Simulation summary

Formula; Symmetry; Theory; Result
Ba2NiIrIn4; Amm2; r2SCAN meta-GGA; "5d-projected local density of states at the Fermi level per eV per barium atom 0.40; 3d-projected local density of states at the Fermi level per eV per nickel atom 0.45; 5d-projected local density of states at the Fermi level per eV per iridium atom 0.59; 5s-projected local density of states at the Fermi level per eV per indium atom 0.053; 5p-projected local density of states at the Fermi level per eV per indium atom 0.44"
MnAsSe; Pmn2_1; r2SCAN meta-GGA; "3d-projected local density of states at the Fermi level per eV per manganese atom 0.30; 4s-projected local density of states at the Fermi level per eV per arsenic atom 0.014; 4p-projected local density of states at the Fermi level per eV per arsenic atom 0.43; 4p-projected local density of states at the Fermi level per eV per selenium atom 0.13"
ZrCoSi2; Immm; r2SCAN meta-GGA; "4d-projected local density of states at the Fermi level per eV per zirconium atom 0.41; 3d-projected local density of states at the Fermi level per eV per cobalt atom 0.46; 3p-projected local density of states at the Fermi level per eV per silicon atom 0.10"
VMo5; Cmmm; r2SCAN meta-GGA; "3d-projected local density of states at the Fermi level per eV per vanadium atom 0.66; 4d-projected local density of states at the Fermi level per eV per molybdenum atom 0.36"
Y2Ag2Al3; Cmcm; r2SCAN meta-GGA; "4d-projected local density of states at the Fermi level per eV per yttrium atom 0.97; 4d-projected local density of states at the Fermi level per eV per silver atom 0.11; 3p-projected local density of states at the Fermi level per eV per aluminum atom 0.59"
AgTi6S12; C2/m; r2SCAN meta-GGA; "4d-projected local density of states at the Fermi level per eV per silver atom 0.059; 3d-projected local density of states at the Fermi level per eV per titanium atom 0.90; 3p-projected local density of states at the Fermi level per eV per sulfur atom 0.089"
LaPtGa; Pnma; r2SCAN meta-GGA; "5d-projected local density of states at the Fermi level per eV per lanthanum atom 0.61; 4f-projected local density of states at the Fermi level per eV per lanthanum atom 0.083; 5d-projected local density of states at the Fermi level per eV per platinum atom 0.16; 4s-projected local density of states at the Fermi level per eV per gallium atom 0.044; 4p-projected local density of states at the Fermi level per eV per gallium atom 0.46"
MgZn4Al; F-43m; r2SCAN meta-GGA; "3d-projected local density of states at the Fermi level per eV per zinc atom 0.012; 3p-projected local density of states at the Fermi level per eV per aluminum atom 0.29"
ZrPd8Al2; C2/m; r2SCAN meta-GGA; "4d-projected local density of states at the Fermi level per eV per zirconium atom 0.89; 4d-projected local density of states at the Fermi level per eV per palladium atom 0.23; 3p-projected local density of states at the Fermi level per eV per aluminum atom 0.39"
CoNi4Ga5; P4/mmm; r2SCAN meta-GGA; "3d-projected local density of states at the Fermi level per eV per cobalt atom 0.57; 3d-projected local density of states at the Fermi level per eV per nickel atom 0.47; 4s-projected local density of states at the Fermi level per eV per gallium atom 0.037; 4p-projected local density of states at the Fermi level per eV per gallium atom 0.20"
SrRhBi3; Pmn2_1; r2SCAN+rVV10; "4d-projected local density of states at the Fermi level per eV per strontium atom 0.25; 4d-projected local density of states at the Fermi level per eV per rhodium atom 0.60; 6s-projected local density of states at the Fermi level per eV per bismuth atom 0.067; 6p-projected local density of states at the Fermi level per eV per bismuth atom 0.49"
BaAgGe2; Cmcm; r2SCAN meta-GGA; "5d-projected local density of states at the Fermi level per eV per barium atom 0.37; 4d-projected local density of states at the Fermi level per eV per silver atom 0.086; 4s-projected local density of states at the Fermi level per eV per germanium atom 0.034; 4p-projected local density of states at the Fermi level per eV per germanium atom 0.43"
Ta4MoRh; P4/mmm; r2SCAN meta-GGA; "5d-projected local density of states at the Fermi level per eV per tantalum atom 0.51; 4d-projected local density of states at the Fermi level per eV per molybdenum atom 0.31; 4d-projected local density of states at the Fermi level per eV per rhodium atom 0.47"
Ca2Rh4InAs3; P-4m2; r2SCAN meta-GGA; "3d-projected local density of states at the Fermi level per eV per calcium atom 0.27; 4d-projected local density of states at the Fermi level per eV per rhodium atom 0.42; 5s-projected local density of states at the Fermi level per eV per indium atom 0.054; 5p-projected local density of states at the Fermi level per eV per indium atom 0.35; 4s-projected local density of states at the Fermi level per eV per arsenic atom 0.020; 4p-projected local density of states at the Fermi level per eV per arsenic atom 0.29"
LaRh2B2; Fddd; r2SCAN meta-GGA; "5d-projected local density of states at the Fermi level per eV per lanthanum atom 0.62; 4f-projected local density of states at the Fermi level per eV per lanthanum atom 0.069; 4d-projected local density of states at the Fermi level per eV per rhodium atom 0.31; 2p-projected local density of states at the Fermi level per eV per boron atom 0.21"
CaIrZnGa; C2/m; r2SCAN meta-GGA; "3d-projected local density of states at the Fermi level per eV per calcium atom 0.33; 5d-projected local density of states at the Fermi level per eV per iridium atom 0.33; 3d-projected local density of states at the Fermi level per eV per zinc atom 0.011; 4s-projected local density of states at the Fermi level per eV per gallium atom 0.048; 4p-projected local density of states at the Fermi level per eV per gallium atom 0.40"
Hf5S8; C2/m; r2SCAN meta-GGA; "5d-projected local density of states at the Fermi level per eV per hafnium atom 0.63; 3p-projected local density of states at the Fermi level per eV per sulfur atom 0.075"
ScPdPtAl; F-43m; r2SCAN meta-GGA; "3d-projected local density of states at the Fermi level per eV per scandium atom 0.51; 4d-projected local density of states at the Fermi level per eV per palladium atom 0.26; 5d-projected local density of states at the Fermi level per eV per platinum atom 0.27; 3p-projected local density of states at the Fermi level per eV per aluminum atom 0.44"
TlHg3Se2; C2/m; r2SCAN+rVV10; "6s-projected local density of states at the Fermi level per eV per thallium atom 0.001; 6p-projected local density of states at the Fermi level per eV per thallium atom 0.004; 5d-projected local density of states at the Fermi level per eV per mercury atom 0.00; 4p-projected local density of states at the Fermi level per eV per selenium atom 0.003"
AsTe; I4/mmm; r2SCAN+rVV10; "4s-projected local density of states at the Fermi level per eV per arsenic atom 0.022; 4p-projected local density of states at the Fermi level per eV per arsenic atom 0.24; 5s-projected local density of states at the Fermi level per eV per tellurium atom 0.023; 5p-projected local density of states at the Fermi level per eV per tellurium atom 0.32"
CaCuAl4; Cmcm; r2SCAN meta-GGA; "3d-projected local density of states at the Fermi level per eV per calcium atom 0.30; 3d-projected local density of states at the Fermi level per eV per copper atom 0.049; 3p-projected local density of states at the Fermi level per eV per aluminum atom 0.20"
Hf6Fe5Ir; Cmmm; r2SCAN meta-GGA; "5d-projected local density of states at the Fermi level per eV per hafnium atom 0.26; 3d-projected local density of states at the Fermi level per eV per iron atom 0.30; 5d-projected local density of states at the Fermi level per eV per iridium atom 0.11"
Ca2YScS4; P2/m; r2SCAN meta-GGA; "3d-projected local density of states at the Fermi level per eV per calcium atom 0.27; 4d-projected local density of states at the Fermi level per eV per yttrium atom 0.76; 3d-projected local density of states at the Fermi level per eV per scandium atom 1.33; 3p-projected local density of states at the Fermi level per eV per sulfur atom 0.056"
La2Pt4Ga3As; P-4m2; r2SCAN meta-GGA; "5d-projected local density of states at the Fermi level per eV per lanthanum atom 0.75; 4f-projected local density of states at the Fermi level per eV per lanthanum atom 0.077; 5d-projected local density of states at the Fermi level per eV per platinum atom 0.31; 4s-projected local density of states at the Fermi level per eV per gallium atom 0.063; 4p-projected local density of states at the Fermi level per eV per gallium atom 0.50; 4s-projected local density of states at the Fermi level per eV per arsenic atom 0.050"
LiLuCu2As2; P-3m1; r2SCAN meta-GGA; "5d-projected local density of states at the Fermi level per eV per lutetium atom 0.11; 4f-projected local density of states at the Fermi level per eV per lutetium atom 0.00; 3d-projected local density of states at the Fermi level per eV per copper atom 0.018; 4s-projected local density of states at the Fermi level per eV per arsenic atom 0.001; 4p-projected local density of states at the Fermi level per eV per arsenic atom 0.043"
Ba2MgAg6Al; R-3m; r2SCAN meta-GGA; "5d-projected local density of states at the Fermi level per eV per barium atom 0.92; 4d-projected local density of states at the Fermi level per eV per silver atom 0.040; 3p-projected local density of states at the Fermi level per eV per aluminum atom 0.51"
ordered Ba0.5Sr1.5Ga; Pmc2_1; r2SCAN meta-GGA; "5d-projected local density of states at the Fermi level per eV per barium atom 0.26; 4d-projected local density of states at the Fermi level per eV per strontium atom 0.32; 4s-projected local density of states at the Fermi level per eV per gallium atom 0.011; 4p-projected local density of states at the Fermi level per eV per gallium atom 0.92"
KMn2Cr3Te8; C2/m; r2SCAN+rVV10; "3d-projected local density of states at the Fermi level per eV per manganese atom 0.22; 3d-projected local density of states at the Fermi level per eV per chromium atom 0.23; 5s-projected local density of states at the Fermi level per eV per tellurium atom 0.013; 5p-projected local density of states at the Fermi level per eV per tellurium atom 0.47"
TiCu4Sn; F-43m; r2SCAN meta-GGA; "3d-projected local density of states at the Fermi level per eV per titanium atom 1.57; 3d-projected local density of states at the Fermi level per eV per copper atom 0.068; 5s-projected local density of states at the Fermi level per eV per tin atom 0.024; 5p-projected local density of states at the Fermi level per eV per tin atom 0.16"
Tb2BiO2; I4/mmm; r2SCAN meta-GGA; "5d-projected local density of states at the Fermi level per eV per terbium atom 0.053; 6s-projected local density of states at the Fermi level per eV per bismuth atom 0.014; 6p-projected local density of states at the Fermi level per eV per bismuth atom 0.42; 2p-projected local density of states at the Fermi level per eV per oxygen atom 0.011"
ordered HgTe0.75S0.25; P-4m2; r2SCAN+rVV10; "5d-projected local density of states at the Fermi level per eV per mercury atom 0.001; 5s-projected local density of states at the Fermi level per eV per tellurium atom 0.00; 5p-projected local density of states at the Fermi level per eV per tellurium atom 0.011; 3p-projected local density of states at the Fermi level per eV per sulfur atom 0.005"
HfCoP; Pnma; r2SCAN meta-GGA; "5d-projected local density of states at the Fermi level per eV per hafnium atom 0.086; 3d-projected local density of states at the Fermi level per eV per cobalt atom 0.19; 3p-projected local density of states at the Fermi level per eV per phosphorus atom 0.024"